Calculated properties

Crystal	Symmetry	Method	Result
cubic Ba2AlIrO6	Fm-3m	DFT (r2SCAN)	Curie point 134 K; mean-field transition temperature T_MF 218 K; T_CW 218 K; spin wave (SW) bandwidth W_SW 114 meV
Sr3CaIr2O9	P21/c	DFT (r2SCAN)	Curie point 242 K; mean-field transition temperature T_MF 588 K; T_CW 588 K; spin wave (SW) bandwidth W_SW 304 meV
triclinic CsK2TiBr6	P1	r2SCAN+U+rVV10	Curie point 0.28 K; mean-field transition temperature T_MF 0.41 K; T_CW 0.41 K; spin wave (SW) bandwidth W_SW 0.42 meV
monoclinic Na3AgF6	P2_1/c	DFT (r2SCAN)	Curie point 5.2 K; mean-field transition temperature T_MF 7.0 K; T_CW 7.0 K; spin wave (SW) bandwidth W_SW 3.5 meV; spin-wave exchange stiffness D 8.3 meV Å²; A_ex 0.05 pJ/m